Calculated properties

When rhombohedral LiFeHf₂O₆ (R3, #146) is calculated with r2SCAN+rVV10, the cell volume (hexagonal axes) is 337.3 Å³ and the number of formula units Z is 3.
We ran GGA-PBEsol on orthorhombic V₆W₅Mo (Immm, #71) and found that its cell volume (Z = 2) is 339.2 Å³ and its volume per atom is 14.13 Å³.
When orthorhombic La₂OsC₂ (Pnma, #62) is calculated with r²SCAN, the cell volume (20 atoms) is 376.8 Å³.
We ran r²SCAN on hexagonal LiMgSi (P6̄2m, #189) and found that its cell volume is 157.3 Å³, its number of atoms in the cell is 9 and its volume per atom is 17.48 Å³.